Calculated properties

crystal & space group & theory & energy relative to the Pm ordering with 46% unlike pairs [meV/atom] \\
\hline
ScGaAl2N4 & P1 & DFT-PBEsol & -1.536 \\